When AsH (Cm) is calculated with rev-vdW-DF2 (remark: doubtful), the cell volume is 131.5 Å³ and the number of atoms in the cell is 8.
When hexagonal GaAuSc (P63mc, No. 186) is calculated with PET-OMat-S (machine-learned potential), the cell volume (Z = 2) is 112.0 Å³.
We ran hybrid DFT (HSE06) on orthorhombic BiFe2SbO8 (Immm, No. 71) (remark: not the ground state) and found that its cell volume (Z = 2) is 275.6 Å³ and its volume per atom is 11.49 Å³.
When orthorhombic HRhS2 (Pmn21, No. 31) is calculated with vdW-DF-cx, the cell volume (Z = 2) is 124.7 Å³.
When monoclinic Bi3Pd8P (Cm, No. 8) is calculated with PET-MAD-S 1.6 (machine-learned potential) (remark: doubtful: it relaxed to a cell whose proportions differ from the given one's by over 8%), the cell volume (Z = 2) is 435.5 Å³.
We ran PET-OMat-S (machine-learned potential) on tetragonal tungsten digermanide (I4/mmm, No. 139) and found that its cell volume (Z = 2) is 92.68 Å³.
We ran DFT (PBEsol) on tetragonal Nb2CuSb3 (P-4m2, No. 115) and found that its cell volume is 115.8 Å³, its number of formula units Z is 1 and its volume per atom is 19.31 Å³.
We ran DFT (PBEsol) on alpha-caesium lead bromide and found that its cell volume is 202.1 Å³ and its number of formula units Z is 1.
We ran DFT (PBE) on HgIn (R-3m) and found that its cell volume (hexagonal axes, Z = 3) is 162.8 Å³ and its volume per atom is 27.13 Å³.
When CaTi2O4-type magnesium aluminium oxide is calculated with PET-OMAD-S (machine-learned potential), the cell volume (28 atoms) is 240.4 Å³ and the volume per atom is 8.586 Å³.
When monoclinic Cu2AgTeO6 (C2/c, No. 15) is calculated with DFT (r2SCAN), the cell volume (Z = 4) is 543.6 Å³.
When rhombohedral Sn16ThCa15O48 (R3, No. 146) is calculated with B3LYP, the cell volume (hexagonal axes) is 3341 Å³, the number of atoms in the cell is 240 and the volume per atom is 13.92 Å³.
When KSm2Hg2Tl (P4/mmm) is calculated with DFT (r2SCAN), the cell volume is 179.6 Å³ and the number of atoms in the cell is 6.
We ran MACE-MPA-0 (machine-learned potential) on cubic LaBa2PO6 (Fm-3m, No. 225) and found that its cell volume (Z = 4) is 571.2 Å³.
When tetragonal Ni10Fe2AsP (I4/mmm, No. 139) is calculated with DFT (r2SCAN), the cell volume is 322.8 Å³ and the number of atoms in the cell is 28.
When tetragonal Al3IrLa (I4mm, No. 107) is calculated with N12, the cell volume is 196.1 Å³ and the number of atoms in the cell is 10.
We ran DFT (r2SCAN) on tetragonal AlMo4Ti5 (P4/mmm, No. 123) and found that its cell volume (Z = 1) is 159.1 Å³.
When tetragonal AuBaTeF (P4/nmm, No. 129) is calculated with r²SCAN+rVV10, the cell volume (Z = 2) is 190.7 Å³.
When cubic NbTa3Rb4O12 (Im-3m, No. 229) is calculated with SevenNet-0 (machine-learned potential), the cell volume is 542.9 Å³, the number of formula units Z is 2 and the volume per atom is 13.57 Å³.
When orthorhombic ZnYb (Cmcm, No. 63) is calculated with DFT (r2SCAN), the cell volume is 190.2 Å³, the number of formula units Z is 4 and the volume per atom is 23.78 Å³.
We ran DFT (r2SCAN) on cubic Fe3Mn4PbO12 (Im-3, No. 204) and found that its cell volume (40 atoms) is 400.4 Å³.
When orthorhombic chromous fluoride (Pbca, No. 61) is calculated with r²SCAN+U+rVV10, the cell volume (Z = 4) is 144.7 Å³.
We ran r²SCANh on Gd3Ga5O12 (Ia-3d) and found that its cell volume (Z = 8) is 1883 Å³ and its volume per atom is 11.77 Å³.
We ran OFR2 on tetragonal Li2MgSiSe4 (I-42m, No. 121) and found that its cell volume (Z = 2) is 365.7 Å³.